DFT results

Formula	Symmetry	Case	Theory	Remark	Surface energy per unit area [J/m²]	experiment
CoSbTe	P213	(110) surface, no spin	DFT-r2SCAN	-	1.08	-
ruthenium silver oxide RuAgO₄	P-1	(010) facet, 14.4 Å thick	DFT-r2SCAN	-	0.40	-
terbium palladium germanide TbPdGe	Pnma	(201) facet	DFT-r2SCAN	-	1.34	-
SiO₂ (silicon dioxide)	Cc	(201) facet	DFT-r2SCAN	may be polar	1.81	SiO2 (amorphous, fused silica): mean surface energy 0.3 J/m² (approximate, solid-vapour)
zirconium mercury oxide Zr₆Hg₂O	Fm-3m	(100) facet	DFT-r2SCAN	-	1.58	-